{"formula": "tetragonal La3Rh7B2", "sg": "No. 139", "xc": "r²SCAN", "La 5d PDOS at E_F (states/eV/La atom)": 0.27, "La 4f PDOS at E_F (states/eV/La atom)": 0.036, "Rh 4d PDOS at E_F (states/eV/Rh atom)": 0.89, "B 2p PDOS at E_F (states/eV/B atom)": 0.15}
{"formula": "Y4RuPd3", "sg": "P4/mmm", "xc": "r²SCAN", "Y 4d PDOS at E_F (states/eV/Y atom)": 0.46, "Ru 4d PDOS at E_F (states/eV/Ru atom)": 0.22, "Pd 4d PDOS at E_F (states/eV/Pd atom)": 0.14}
{"formula": "tetragonal SrIrPtGa2", "sg": "No. 129", "xc": "r²SCAN", "Sr 4d PDOS at E_F (states/eV/Sr atom)": 0.31, "Ir 5d PDOS at E_F (states/eV/Ir atom)": 0.45, "Pt 5d PDOS at E_F (states/eV/Pt atom)": 0.54, "Ga 4s PDOS at E_F (states/eV/Ga atom)": 0.067, "Ga 4p PDOS at E_F (states/eV/Ga atom)": 0.39}
{"formula": "tetragonal Ba2Sc2Ge2O", "sg": "No. 139", "xc": "r²SCAN+rVV10", "Ba 5d PDOS at E_F (states/eV/Ba atom)": 0.009, "Sc 3d PDOS at E_F (states/eV/Sc atom)": 0.011, "Ge 4s PDOS at E_F (states/eV/Ge atom)": 0.00, "Ge 4p PDOS at E_F (states/eV/Ge atom)": 0.017, "O 2p PDOS at E_F (states/eV/O atom)": 0.002}